Calculated properties

| formula | space group | method | result |
|---|---|---|---|
| monoclinic NbWSeS₃ | Pm | r²SCAN+rVV10 | nearest neighbours (W–S) 2.40 Å; nearest neighbours (Nb–S) 2.45 Å; nearest neighbours (W–Se) 2.54 Å |
| monoclinic PbCm₂Si₂S₈ | Cc | r²SCAN | nearest neighbours (Si–S) 2.11 Å; nearest neighbours (Cm–S) 2.76 Å; nearest neighbours (Pb–S) 2.84 Å |
| tetragonal Y₂InAlC | P4/mmm | r²SCAN | nearest neighbours (Al–C) 1.98 Å; nearest neighbours (Y–C) 2.53 Å; nearest neighbours (Y–In) 3.21 Å |
| NbVIr6 | P-6m2 | r²SCAN | nearest neighbours (Ir–Ir) 2.69 Å; nearest neighbours (V–Ir) 2.70 Å; nearest neighbours (Nb–Ir) 2.72 Å |
| monoclinic Sc₄Mg₃Ag₂ | C2/m | r²SCAN | nearest neighbours (Mg–Ag) 2.81 Å; nearest neighbours (Sc–Ag) 2.97 Å |
| LaFeSi2 | Cmcm | r²SCAN | nearest neighbours (Fe–Si) 2.34 Å; nearest neighbours (Si–Si) 2.41 Å; nearest neighbours (La–Si) 3.17 Å |
| tetragonal NaTl₂PSe₄ | I-42m | r²SCAN+rVV10 | nearest neighbours (P–Se) 2.23 Å; nearest neighbours (Na–Se) 2.86 Å; nearest neighbours (Tl–Se) 3.23 Å |
| NaCaPt2P2 | Pmc21 | r²SCAN | nearest neighbours (Pt–P) 2.24 Å; nearest neighbours (Na–P) 3.00 Å; nearest neighbours (Ca–P) 3.02 Å |
| monoclinic GdScBr₆ | C2 | r²SCAN+rVV10 | nearest neighbours (Sc–Br) 2.65 Å; nearest neighbours (Gd–Br) 2.81 Å |
| trigonal Y₂Pt₆B | P-3m1 | r²SCAN | nearest neighbours (Pt–B) 2.16 Å; nearest neighbours (Y–Pt) 2.89 Å |
| Sr2GaGeTe5 | Cmc21 | r²SCAN+rVV10 | nearest neighbours (Ga–Te) 2.59 Å; nearest neighbours (Ge–Te) 2.68 Å; nearest neighbours (Sr–Te) 3.31 Å |
| monoclinic ScGaSi | C2/m | r²SCAN | nearest neighbours (Si–Si) 2.43 Å; nearest neighbours (Ga–Si) 2.53 Å; nearest neighbours (Sc–Si) 2.78 Å |
| cubic Ru₂FeAl | Fm-3m | r²SCAN | nearest neighbours (Ru–Al) 2.57 Å; nearest neighbours (Ru–Fe) 2.57 Å |
| orthorhombic Sr₄Cu₃Mn₂O₄S₄ | Ibam | r²SCAN | nearest neighbours (Mn–O) 1.98 Å; nearest neighbours (Cu–S) 2.39 Å; nearest neighbours (Sr–O) 2.61 Å |
| orthorhombic Na₃US₄ | Cmmm | r²SCAN | nearest neighbours (U–S) 2.53 Å; nearest neighbours (Na–S) 2.80 Å |
| TiNiRhSn | I-4m2 | r²SCAN | nearest neighbours (Ni–Sn) 2.71 Å; nearest neighbours (Ti–Ni) 2.71 Å; nearest neighbours (Ti–Rh) 2.71 Å |